When amorphous SiO2/HfO2 with an oxide layer of 75% Ba and 25% Gd is calculated with r²SCAN (remark: a learned potential made the glass), the Vt shift is -1.00 V, the added stack thickness Δt is 3.06 Å and the energy per cation relative to the crystalline oxide is -1.15 eV.